DFT results

Within r2SCAN+U, distorted infinite-layer CaFeO2 (remark: without LO-TO splitting) is found to have a highest zone-center phonon of 646 cm-1.
V_O in BaSr3O4 (#65) (site 4h at 0.26 0 0.5) was studied in r2SCAN with HSE06 band edges (remark: further charges may be stable), where its emission width at 300 K (hole capture at charge +1) equals 0.49 eV.
Within r2SCAN+SOC, CsBaInF6 (#74) is found to have a valence spin splitting of 0.00 meV, a valence spin splitting coefficient α of 0.00 eV Å, a conduction spin splitting of 0.00 meV and a conduction spin splitting coefficient α of 0.00 eV Å.
Within r2SCAN meta-GGA, V_Ba× in BaCuF6 (#166) (Ba-rich) (remark: Another defect let the crystal relax to a form that is 7 meV per atom lower, so the crystal may be unstable, though in a metal so small a gain may come from the sampling of k-points) is found to have a unrelaxed formation energy of 14.96 eV and a change of net moment of -2 μB.
Within r2SCAN+SOC, hole transport in SrB4O6F2 (#2) (remark: The holes are so heavy that they may hop rather than move in bands, which the calculation assumes) is found to have a Seebeck coefficient at 300 K (doping 1e+18 per cm³) of 813 μV/K, a Seebeck coefficient at 300 K (doping 1e+19 per cm³) of 614 μV/K, a Seebeck coefficient at 300 K (doping 1e+20 per cm³) of 416 μV/K and a Seebeck coefficient at 300 K (doping 1e+21 per cm³) of 216 μV/K.
Sc2NiGe2 (#127) was studied in r2SCAN meta-GGA, where its colour CIELAB (L*) equals 75, its colour CIELAB (a*) equals -1, its colour CIELAB (b*) equals 1 and its colour CIELAB (C*) equals 1.
Cl_S in sulvanite-type Cu3TaS4 (in the growth that favours it most) was studied in r2SCAN with HSE06 band edges, where its formation energy with Fermi level at valence band top (charge +1) equals -0.06 eV, its formation energy with Fermi level at valence band top (charge 0) equals 1.88 eV and its formation energy with Fermi level at valence band top (charge -1) equals 4.53 eV.
the (112) Ba2As surface (#139) was studied in r2SCAN+rVV10, where its surface energy equals 0.58 J/m2.
Within r2SCAN meta-GGA, La2Fe4Sb5 (Cm) is found to have a states at the Fermi level of 0.45 per eV per atom.
Rb2Na2ThTe4 (C2/m) was studied in r2SCAN+rVV10, where its theoretical least direct gap equals 1.83 eV and its theoretical band gap with spin-orbit coupling equals 1.70 eV.
Within HSE06 hybrid DFT, PrSc3S6 (#11) (remark: 4f levels left out) is found to have a theoretical least direct gap of 1.43 eV.
Within r2SCAN meta-GGA, Ti2NiIr2CuAl2 (#115) is found to have a volume of 13.7 Å³/atom.